r²SCAN gives Pt5SnGe in P4/mmm a volume of the conventional unit cell of 114.6 Å³ and a number of formula units Z of 1.
LDA gives galena (PbS) in Fm-3m a volume of the conventional unit cell of 198.7 Å³ and a number of atoms in the cell of 8.
optB88-vdW gives rocksalt AgCl a volume of the conventional unit cell of 173.9 Å³ and a number of formula units Z of 4.
r2SCAN+D3(BJ) gives tetragonal BiNaFr2H2F4 in I4/mmm, #139 a volume of the conventional unit cell of 390.8 Å³ and a number of formula units Z of 2.
GGA-PBEsol gives CsVO2 in P4/mmm (remark: not the ground state) a volume of the conventional unit cell of 66.14 Å³ and a number of atoms in the cell of 4.
r²SCAN gives monoclinic AuLiAs2I8 in C2, #5 a volume of the conventional unit cell (24 atoms) of 912.2 Å³.
r²SCAN predicts that monoclinic Cu3Pt8B2 in C2/m, #12 has a volume of the conventional unit cell (Z = 2) of 366.6 Å³.
PET-OMat-S (machine-learned potential) gives damiaoite (In2Pt) a volume of the conventional unit cell (12 atoms) of 270.5 Å³.